Calculated properties

crystal	space group	functional	remark	result
C14H14N12O6Zn	#2	r2SCAN+rVV10	-	shear modulus 7.8 GPa; Young's modulus 20.6 GPa; Poisson ratio 0.32; density 1.90 g/cm³; hydrostatic bulk modulus 15.3 GPa; universal anisotropy index 4.7
LaSrO2Br	#63	r2SCAN meta-GGA	-	electrons per atom (filled shells, Br 4p) 5.6; band centre from the valence band top (filled shells, Br 4p) -2.22 eV
ZnNi3Ca2Si4	#115	r2SCAN meta-GGA	-	resistivity times mean free path along worst axis 18.9 ×10⁻¹⁶ Ω m²
AlCoBa2	#160	r2SCAN meta-GGA	without LO-TO splitting	highest zone-center phonon frequency 275 cm-1